Q: What does rev-vdW-DF2 give for SnGeSTe (space group Pmc21)?
A: The unit cell volume is 217.0 Å³ and the number of formula units Z is 2.

Task: estimate the r2SCAN result for intermetallic LiIr2Sn2 (space group Pmmn).
Answer: unit cell volume (Z = 2) 181.1 Å³ and volume per atom 18.11 Å³

Q: What does PBE+D3(BJ) give for the tungsten hafnium sulfide W3HfS8 (space group P-6m2)?
A: The unit cell volume (12 atoms) is 219.3 Å³.

Q: What does r2SCAN give for Ge2S5Sr2 (space group P21/c)?
A: The unit cell volume is 868.0 Å³, the number of formula units Z is 4 and the volume per atom is 24.11 Å³.

Q: What does r2SCAN give for the titanium niobium carbide TiNb5C4 (space group C2/m)?
A: The unit cell volume (20 atoms) is 255.4 Å³.

Task: estimate the MACE-MPA-0 (machine-learned potential) result for the barium hafnium tin oxide Ba3HfSn2O9 (space group P4/mmm).
Answer: unit cell volume 220.7 Å³ and number of formula units Z 1

Q: What does PBEsol give for the tin germanide SnGe3 (space group P3m1)?
A: The unit cell volume is 308.1 Å³, the number of formula units Z is 3 and the volume per atom is 25.68 Å³.

Q: What does r2SCAN give for intermetallic TiWNi6 (space group P-6m2)?
A: The unit cell volume is 91.84 Å³ and the number of formula units Z is 1.

Task: estimate the PBEsol result for intermetallic MnPt7 (space group Fm-3m) (remark: not the ground state).
Answer: unit cell volume 475.4 Å³, number of atoms in the cell 32 and volume per atom 14.85 Å³

Q: What does PET-OMAD-S (machine-learned potential) give for the tantalum vanadium silicide TaVSi4 (space group P2)?
A: The unit cell volume is 242.1 Å³ and the number of atoms in the cell is 18.

Task: estimate the PBEsol result for Ag5In4 (space group P-1).
Answer: unit cell volume (Z = 1) 174.3 Å³ and volume per atom 19.37 Å³

Task: estimate the GFN1-xTB (tight binding) result for C5Ge3 (space group P-43m).
Answer: unit cell volume 82.85 Å³, number of formula units Z 1 and volume per atom 10.36 Å³